| Crystal | Symmetry | Theory | Remark | Result |
|---|---|---|---|---|
| KOs2O6 | Fd-3m | DFT (r2SCAN) | - | unit cell volume 1027 Å³; number of formula units Z 8 |
| Ti₄ZnInO₂ | P6̄m2 | HISS | - | conventional cell volume (Z = 1) 106.6 Å³; volume per atom 13.32 Å³ |
| KTmO2 | P63/mmc | hybrid DFT (HSE06) | - | unit cell volume (8 atoms) 123.2 Å³; volume per atom 15.40 Å³ |
| hexagonal diamond Si | - | PET-OMAD-S (machine-learned potential) | - | conventional cell volume (4 atoms) 80.13 Å³ |
| RbCoCl4 | C2/c | r2SCAN+U+rVV10 | - | unit cell volume 588.0 Å³; number of atoms in the cell 24 |
| hcp Sr | P6₃/mmc | WC | - | cell volume (2 atoms) 95.83 Å³; volume per atom 47.91 Å³ |
| CaY₂InS | P4/mmm | WC | - | conventional cell volume 136.3 Å³; number of formula units Z 1 |
| HfZr | P6̄m2 | DFT (PBEsol) | - | cell volume 44.03 Å³; number of formula units Z 1 |
| SiCl3 | R-3 | optB88-vdW | - | cell volume (hexagonal axes, Z = 6) 657.0 Å³ |
| AmBr₂F | Cm | r2SCAN+rVV10 | - | unit cell volume 202.2 Å³; number of atoms in the cell 8 |
| ordered Hf₀.₂₅Ti₀.₇₅O₂ | Cmmm | PBEsol+U | - | unit cell volume 265.6 Å³; number of atoms in the cell 24; volume per atom 11.07 Å³ |
| V₃In | Pm3̄n | BEEF-vdW | - | unit cell volume 123.4 Å³; number of atoms in the cell 8; volume per atom 15.43 Å³ |
| t-HfO₂ | - | DFT (PBEsol) | - | cell volume 65.37 Å³; number of formula units Z 2 |
| ZnHg₃SSe₂Te | Pmm2 | DFT (r2SCAN) | - | volume of the unit cell 223.8 Å³; number of formula units Z 1; volume per atom 27.98 Å³ |
| BaClBr | P4/nmm | DFT (PBE) | - | cell volume (Z = 2) 199.7 Å³ |
| NiAuBi₂ | P3̄m1 | r2SCAN+rVV10 | - | volume of the unit cell 88.34 Å³; number of atoms in the cell 4 |
| Ti₂In₂N | P6₃/mmc | DFT (r2SCAN) | - | unit cell volume 164.6 Å³; number of atoms in the cell 10 |
| Nb8CuNi3Ag12 | R-3m | PET-OMat-S (machine-learned potential) | - | volume of the conventional unit cell (hexagonal axes, Z = 3) 1222 Å³ |
| Ba₅Te₃I₄ | C2/m | DFT (r2SCAN) | - | cell volume V (Z = 2) 1144 Å³ |
| Au₄Cu₃ | I4/mmm | EAM (force field) | doubtful: it relaxed to a cell whose proportions differ from the given one's by over 8% | unit cell volume 208.3 Å³; number of formula units Z 2 |
| SnSiO₄ | P6₃ | DFT (PBEsol) | - | conventional cell volume 230.8 Å³; number of formula units Z 2 |
| In₂BNP₂ | Cm | PET-MAD-S 1.6 (machine-learned potential) | - | conventional cell volume (12 atoms) 203.9 Å³ |
| Mg₂Si₂P₂SbAs | P1 | DFT (PBEsol) | - | unit cell volume 186.6 Å³; number of formula units Z 1 |
| Li3Cu3Zn2Al6S14 | C222 | hybrid DFT (HSE06) | - | volume of the conventional unit cell 1076 Å³; number of atoms in the cell 56 |
| Ca₈Pt₃Au₂ | Cmmm | DFT (r2SCAN) | - | volume of the unit cell (Z = 2) 702.3 Å³; volume per atom 27.01 Å³ |
| Se | C2/m | PBE+D3(BJ) | - | conventional cell volume (6 atoms) 131.8 Å³; volume per atom 21.96 Å³ |
| La₂SbSe | C2/m | DFT-LDA | - | unit cell volume 239.6 Å³; number of atoms in the cell 8 |
| In₂AlAs₃ | I4/mmm | DFT (PBEsol) | - | volume of the conventional unit cell (12 atoms) 253.8 Å³; volume per atom 21.15 Å³ |
| Y₄SnS₂ | Cmcm | r2SCAN+rVV10 | - | volume of the unit cell 694.1 Å³; number of atoms in the cell 28; volume per atom 24.79 Å³ |
| gamma-Cu3Sn | Fm-3m | DFT (PBEsol) | - | cell volume (16 atoms) 221.9 Å³; volume per atom 13.87 Å³ |
| Cd₄SeS₃ | P4̄3m | DFT (PBEsol) | - | volume of the conventional unit cell 205.0 Å³; number of formula units Z 1; volume per atom 25.63 Å³ |
| Nb₃In | P4/mmm | DFT (r2SCAN) | - | unit cell volume 75.40 Å³; number of formula units Z 1; volume per atom 18.85 Å³ |